First-principles data

Task: estimate the r²SCAN+rVV10 result for GdRbTe4 in P4/nbm.
Answer: Rb RMS displacement per axis at 0 K 0.055 Å, Gd RMS displacement per axis at 0 K 0.037 Å and Te RMS displacement per axis at 0 K 0.042 Å

Task: estimate the HSE06 result for the (Ti_Hf–v_O) defect complex in HfO2 in Pca2_1.
Answer: metastable (−3/−4) CTL above the VBM 5.59 eV and metastable (−3/−4) CTL below the CBM 0.49 eV

Q: What does r2SCAN give for Al3CuRu in I4mm (+2.25% shear strain between [110] and [001])?
A: The R at 589 nm is 47.26 %, the refractive index n (λ = 589 nm) is 3.127, the k at 589 nm is 2.585, the refractive index n (λ = 193 nm) is 1.592 and the k at 193 nm is 2.554.

Q: What does HISS give for the (311) surface of Pd3In in Pm-3m (7.2 Å film)?
A: The work function is 4.5 eV.